First-principles data

With r²SCAN, we obtain for HfVTc (001) (Imma) a work function of 3.80 eV.